Calculated properties

Task: estimate the r²SCAN with HSE06 band edges result for a substitutional N impurity at the O site in triclinic Na₄GeO₄ [#2] (Wyckoff position 2i (0.35, 0.85, 0.93), at the chemical potential limit that most favours the defect).
Answer: midgap formation energy 1.83 eV

Q: What does r²SCAN+rVV10 with HSE06 band edges give for I-42d MgGeAs2(100) on Fm-3m Rb2TeCl6(111)?
A: The valence band offset of MgGeAs₂ with respect to Rb₂TeCl₆ is 1.38 eV and the conduction band offset of MgGeAs₂ with respect to Rb₂TeCl₆ is -0.180 eV.

Task: estimate the r²SCAN+rVV10 result for Pm-3m ScPt(111) on P63/mmc MoS2(0001) (remark: this method failed a lab check: work of separation).
Answer: work of separation per unit area 1.16 J m⁻²

Q: What does MACE-MPA-0 (machine-learned potential) give for CoAu2NiIn [P3m1] (remark: without LO-TO splitting)?
A: The maximum zone-center phonon frequency (no LO-TO splitting) is 201 1/cm.